Simulation summary

Formula, Space group, Functional, Volume of the unit cell [Å³], Number of atoms in the cell
Rh, No. 225, GGA-PBE, 56.56, 4